r2SCAN meta-GGA gives GaMg [I4_1/a] a bulk modulus of 57 GPa.

MS-B86bl gives MnCu5 [Cmmm] a density of states within about 0.2 eV of the Fermi level of 0.375 states/eV per atom, a spin polarisation near the Fermi level of -17.20 % and a largest spin moment on one atom of 3.899 μB.